{"formula": "tetragonal BaAuNiSn2(100) surface", "sg": "P4/nmm", "case": "7.0 Å thin film", "xc": "HISS+SOC", "vacuum work function [eV]": 3.6}
{"formula": "tetragonal sodium bifluoride", "sg": "I4/mcm", "xc": "r2SCAN", "CBM effective mass [m₀]": 0.57}
{"formula": "FeCo3Ni4", "sg": "Immm", "case": "+1.6% biaxial strain in the (100) plane", "xc": "r2SCAN", "maximum first-shell bond length around cobalt [Å]": 2.554, "ε⊥ (normal to the (100) plane) [%]": -2.105}
{"formula": "orthorhombic CaPd2Ge", "sg": "Cmcm", "xc": "r2SCAN", "incompressibility [GPa]": 74}
{"formula": "YPd2Ge2", "sg": "I4/mmm", "xc": "r2SCAN", "remark": "without LO-TO splitting", "highest-frequency Γ mode without LO–TO splitting [cm^-1]": 263}
{"formula": "hexagonal Sr3SbBO3", "sg": "P63/mmc", "case": "antimony-121 Mössbauer spectra", "xc": "r2SCAN", "isomer shift at Sb nuclei (InSb standard) [mm/s]": 1.76, "quadrupolar coupling constant at the Sb nucleus [mm/s]": 0.68, "EFG Vzz (Sb) [×10²¹ V/m²]": -1.56, "quadrupole asymmetry parameter for antimony": 0.00}
{"formula": "Ni3Si0.75Sn0.25", "sg": "Pm-3m", "case": "random solid solution", "xc": "r2SCAN", "formation enthalpy [eV per atom]": -0.3}
{"formula": "PaBr11", "sg": "P-1", "xc": "r²SCAN+rVV10", "atomisation energy per atom [eV per atom]": 2.70, "crystal density [g/cm3]": 4.33, "formation enthalpy with spin-orbit coupling [eV per atom]": -0.773}
{"formula": "orthorhombic Sr2LaInSe5", "sg": "Cmc21", "xc": "r²SCAN+rVV10", "electron occupation of the 4p subshell per selenium atom": 4.9, "Se 4p-band center vs. VBM (occupied states) [eV]": -1.51}
{"formula": "hexagonal MoB2S4", "sg": "P63/mmc", "xc": "r²SCAN+rVV10", "incompressibility [GPa]": 59}
{"formula": "orthorhombic Mg2ZnBi2", "sg": "Ibam", "xc": "r²SCAN+rVV10", "L* (CIELAB colour)": 79, "CIELAB a*": 0.00, "b*": -8, "CIELAB chroma C*": 8}
{"formula": "monoclinic Ni17O24", "sg": "P2/m", "xc": "r²SCAN+U", "formation enthalpy [eV per atom]": -1.0}